Simulation summary

PBEsol, with the gap widened to HSE06's run on chalcopyrite CdSiP2 finished: electronic part of the relative permittivity after widening the bandgap to that of HSE06 = 9.5, ε_static (E_g widened to the HSE06 value) = 12.1
PBEsol, with the gap widened to HSE06's run on Cd3Se2S (Cc) finished: electronic part of the relative permittivity after widening the bandgap to that of HSE06 = 6.0, ε_static (E_g widened to the HSE06 value) = 9.6
PBEsol, with the gap widened to HSE06's run on Na2CuP (Cmcm) finished: electronic part of the relative permittivity after widening the bandgap to that of HSE06 = 7.8, ε_static (E_g widened to the HSE06 value) = 13.5
PBEsol, with the gap widened to HSE06's run on Sn2O3 (R-3) finished: electronic part of the relative permittivity after widening the bandgap to that of HSE06 = 4.4, ε_static (E_g widened to the HSE06 value) = 10.1